DFT results

compound & space group & theory & conventional cell volume [Å³] & number of formula units Z & volume per atom [Å³] \\
\hline
Ti4CN & I-4m2 & r2SCAN & 156.0 & 2 & 13.00 \\